Calculated properties

| Formula | Space group | Theory | Result |
|---|---|---|---|
| Cs2KAg3As2 | R-3m | r2SCAN+rVV10 | energy above the convex hull 64 meV per atom; cohesive energy 2.65 eV per atom; volumetric mass density 5.17 g/cm³ |
| Cu2AlGaS4 | I-4 | r2SCAN meta-GGA | lowest zone-center optical phonon frequency (negative if imaginary) 83.02 cm-1; orientationally averaged electronic relative permittivity εr,∞ 6.651; zero-frequency electronic refractive index (directional average) 2.579 |